Calculated properties

Crystal & Symmetry & Functional & Result \\
\hline
Ba2SbO4 & I4/mmm & r2SCAN meta-GGA & unit-cell volume 241.4 Å³; number of formula units Z 2 \\
Fe₂Ni₃ intermetallic & I4/mmm & MACE-MPA-0 (machine-learned potential) & unit-cell volume 113.3 Å³; number of atoms in the cell 10 \\
Ti2MoCu & P4/mmm & DFT (PBEsol) & unit-cell volume (4 atoms) 58.77 Å³ \\
zirconium ruthenium telluride ZrRuTe & F4̄3m & r2SCAN meta-GGA & unit-cell volume (12 atoms) 249.0 Å³; volume per atom 20.75 Å³ \\
MgV2O4 & I41/amd & N12 & unit-cell volume (28 atoms) 283.7 Å³ \\
KLi6BiO6 & R-3m & DFT (PBE) & unit-cell volume (hexagonal axes, 42 atoms) 462.8 Å³; volume per atom 11.02 Å³ \\
CaMgPI & R3m & DFT (PBE) & unit-cell volume (hexagonal axes) 327.7 Å³; number of formula units Z 3 \\
yttrium monochloride (YCl) & R3̄m & PET-OMAD-S (machine-learned potential) & unit-cell volume (hexagonal axes) 335.7 Å³; number of atoms in the cell 12; volume per atom 27.97 Å³ \\
PtAl3 & P63/mmc & HSE06 hybrid DFT & unit-cell volume (Z = 2) 126.6 Å³ \\
Ru₂NiGa₂ intermetallic & I4mm & DFT (PBEsol) & unit-cell volume 128.3 Å³; number of formula units Z 2 \\
LN-type zinc tin trioxide & - & SevenNet-l3i5 (machine-learned potential) & unit-cell volume (hexagonal axes, 30 atoms) 352.4 Å³ \\
Lu3RhO6 & R-3 & r2SCAN+rVV10 & unit-cell volume (hexagonal axes) 773.4 Å³; number of atoms in the cell 60 \\